Simulation summary

crystal  symmetry  theory  hole mass along the b-axis [m_0]  m*h (13° off [101]) [m_0]  m*h (8° off [10−1]) [m_0]
Ga2TiO5  P21  DFT-r2SCAN  1.6  2.4  4.3